First-principles data

Mg5ZnO6 (space group #157)
functional: MACE-MPA-0+D3(BJ) (machine-learned potential)
conventional cell volume: 142.3 Å³
number of atoms in the cell: 12

La2SnO2 (space group I4/mmm)
functional: DFT-PBEsol
unit cell volume: 230.5 Å³
number of atoms in the cell: 10
volume per atom: 23.05 Å³

AcSiSe3 (space group #14)
functional: DFT-r2SCAN
unit cell volume (20 atoms): 562.6 Å³

Mn3Ni (space group #194)
functional: DFT-r2SCAN
unit cell volume: 103.8 Å³
number of atoms in the cell: 8

SrMg4PbSb2 (space group R-3m)
functional: DFT-r2SCAN
unit-cell volume (hexagonal axes): 694.6 Å³
number of formula units Z: 3

TbTiO3F (space group #12)
functional: HSEsol
unit cell volume (24 atoms): 320.6 Å³

LaCuAuSn2 (space group I-4m2)
functional: vdW-DF-cx
volume of the unit cell (Z = 2): 231.1 Å³

SrZnBi2 (space group I4/mmm)
functional: r²SCAN+rVV10
volume of the conventional unit cell (Z = 4): 469.3 Å³

LaAlSi (space group #187)
functional: HISS
volume of the unit cell (3 atoms): 68.23 Å³

Na2In2GeSe6 (space group #9)
functional: r²SCAN0
volume of the unit cell: 1278 Å³
number of formula units Z: 4

LaScZn2 (space group #123)
functional: DFT-r2SCAN
unit cell volume (4 atoms): 88.60 Å³

CsAgHgSe2 (space group #119)
functional: DFT-HSE06
conventional cell volume (10 atoms): 298.5 Å³
volume per atom: 29.85 Å³

AgLiTa2O6 (space group Cmmm)
functional: DFT-PBE
unit cell volume: 242.5 Å³
number of atoms in the cell: 20

In3AlB2N6 (space group Cm)
functional: LAK
volume of the conventional unit cell: 276.1 Å³
number of formula units Z: 2

Ba2YCu5S6 (space group #12)
functional: MACE-MPA-0 (machine-learned potential)
conventional cell volume: 580.4 Å³
number of formula units Z: 2
volume per atom: 20.73 Å³

AuAg2In2 (space group Aea2)
functional: DFT-PBEsol
cell volume (20 atoms): 411.9 Å³

ordered CaMg2.5Zn2.5 (space group #47)
functional: DFT-r2SCAN
cell volume V (12 atoms): 251.8 Å³

ordered HgTe0.25S0.75 (space group #31)
functional: r²SCAN+rVV10
volume of the conventional unit cell: 442.7 Å³
number of atoms in the cell: 16

AgSbTe2 (space group P3m1)
functional: DFT-HSE06
volume of the unit cell: 126.5 Å³
number of formula units Z: 1
volume per atom: 31.62 Å³

LaGaSi2 (space group #164)
functional: DFT-r2SCAN
unit cell volume: 173.1 Å³
number of atoms in the cell: 8

ordered TiSi0.5Ge0.5 (space group #12)
functional: DFT-r2SCAN
unit cell volume: 122.2 Å³
number of atoms in the cell: 8

CuCrZrS4 (space group #10)
functional: DFT-r2SCAN
cell volume (7 atoms): 128.2 Å³

Li2CoGeO4 (space group #10)
functional: WC
cell volume V: 71.53 Å³
number of atoms in the cell: 8
volume per atom: 8.941 Å³

Ta2W2Mo3 (space group #12)
functional: EAM (force field)
cell volume (Z = 2): 228.2 Å³

MoPt2Se5Te (space group #8)
functional: rev-vdW-DF2
volume of the unit cell: 412.8 Å³
number of atoms in the cell: 18

K4CrSe2Cl3 (space group P63/mmc)
functional: r²SCAN+rVV10
volume of the unit cell (Z = 2): 529.6 Å³

Mg4ZnS5 (space group P2/m)
functional: r²SCAN+rVV10
cell volume: 357.6 Å³
number of formula units Z: 2

HfTiMoNi (space group #99)
functional: DFT-HSE06
cell volume: 63.49 Å³
number of formula units Z: 1

chalcopyrite CuAlTe2
functional: PBE+D3(BJ)
volume of the unit cell (Z = 4): 430.1 Å³

tetragonal zircon BiVO4 (space group I41/amd)
functional: SG4
cell volume (24 atoms): 342.6 Å³
volume per atom: 14.27 Å³

Al3As2Sb (space group #20)
functional: PET-OMat-S+D3(BJ) (machine-learned potential)
unit cell volume (24 atoms): 593.8 Å³

AgPO2 (space group #6)
functional: rev-vdW-DF2
cell volume V: 61.73 Å³
number of atoms in the cell: 4